Simulation summary

Formula & Symmetry & System & Functional & Remark & Result \\
\hline
Co1 Fe2 & P$\bar{3}$m1 & - & r²SCAN & - & absorption cross section per unit volume of a small sphere in water from 400 to 700 nm 14 μm²/μm³; absorption cross section per unit volume of a small sphere in water from 700 to 1350 nm 5.6 μm²/μm³ \\
Al2 Se1 Te2 & Imm2 & - & r2SCAN+rVV10 & - & zz component of the Al electric-field-gradient tensor in its principal axis system -1.90 ×10²¹ V/m²; Al quadrupolar asymmetry parameter η$_Q$ 0.05; size of the Al NMR quadrupolar coupling C$_Q$ 6.75 MHz; highest Al NQR frequency 2.02 MHz; zz component of the Te electric-field-gradient tensor in its principal axis system -23.7 ×10²¹ V/m²; Te quadrupolar asymmetry parameter η$_Q$ 0.12 \\
Fe2 Rb1 Te3 & Cmcm & - & r2SCAN+rVV10 & - & K/μ 1.97; longitudinal sound velocity 2.54 km/s; S-wave velocity V$_S$ 1.40 km/s; average sound velocity 1.56 km/s; Θ$_D$ 147 K; minimum lattice thermal conductivity 0.30 W/m-K \\
Fe1 Ta5 W4 & P4/mmm & - & r²SCAN & - & total DOS at the Fermi energy calculated with SOC 0.57 per eV per atom; atomisation energy per atom including spin-orbit effects 7.34 eV atom⁻¹ \\
F8 Hf1 Pd2 & C2/m & - & r²SCAN & - & zz component of the Hf electric-field-gradient tensor in its principal axis system 16.3 ×10²¹ V/m²; Hf quadrupolar asymmetry parameter η$_Q$ 0.18; size of the Hf NMR quadrupolar coupling C$_Q$ 1329 MHz; highest Hf NQR frequency 284 MHz \\
C10H7CuN7O & P-1 & - & r2SCAN+rVV10 & - & magnetic moment 0.00 μ_B/atom \\
Ag3 La3 Pd2 & Cmcm & - & r²SCAN & - & perceptual lightness L* 76; a* (CIELAB colour) -1; yellowness (b*) 8; chroma in the CIE L*a*b* colour space 8 \\
TlGaO2 & Ima2 & (010) surface, 4.0 Å film & LDA & doubtful: it includes the strain energy of another functional's geometry & surface energy γ 0.98 J m-2 \\
C$_{20}$H$_{28}$N$_4$NiO$_{14}$ & P$\bar{1}$ & - & r2SCAN+rVV10 & - & closest Ni–O contact distance 2.03 angstrom \\
rhombohedral diindium trioxide & - & mobile electrons & r2SCAN + spin-orbit coupling & - & Seebeck coefficient at room temperature and a carrier concentration of 1e+18 cm⁻³ -283 μV K⁻¹; Seebeck coefficient at room temperature and a carrier concentration of 1e+19 cm⁻³ -113 μV K⁻¹; Seebeck coefficient at room temperature and a carrier concentration of 1e+20 cm⁻³ -29 μV K⁻¹ \\
Hg1 Mg1 S5 Zn3 & R3m & - & SG4 & - & heat of formation -0.71 eV atom⁻¹ \\
La3CuO2S3 & Pnma & Co on Cu's site & r2SCAN with HSE06 band edges & further charges may be stable & transition level ε(0/1+) measured from the VBM 1.05 eV; transition level ε(0/1+) measured down from the CBM 0.78 eV \\